First-principles data

Q: What does r2SCAN+rVV10 give for RbZnP (P4/nmm)?
A: The average in-plane hole effective mass is 0.34 mₑ.